Calculated properties

chalcopyrite AgInSe2 / r2SCAN / cell volume V 449.1 Å³ / number of atoms in the cell 16
PdPbCl6 in R-3m, No. 166 / LDA (remark: doubtful: it relaxed to a cell whose proportions differ from the given one's by over 8%) / conventional cell volume (hexagonal axes, Z = 3) 531.4 Å³ / volume per atom 22.14 Å³
YTaSi2 in R-3m, No. 166 / r2SCAN / volume of the conventional unit cell (hexagonal axes, Z = 3) 241.8 Å³ / volume per atom 20.15 Å³
GdAgGe in P-62m, No. 189 / r2SCAN / unit cell volume (9 atoms) 189.9 Å³
Sc2NbSb in P4/mmm, No. 123 / PET-OMat-S (machine-learned potential) / unit-cell volume (Z = 1) 85.28 Å³ / volume per atom 21.32 Å³
NiZnSb in F-43m / r2SCAN / unit cell volume 203.5 Å³ / number of formula units Z 4
AlFe2Co3 in P-3m1, No. 164 / EAM (force field) / unit cell volume 71.15 Å³ / number of formula units Z 1
IrZn2Sb in Cmc21 / r2SCAN+rVV10 / volume of the unit cell 1374 Å³ / number of atoms in the cell 80 / volume per atom 17.18 Å³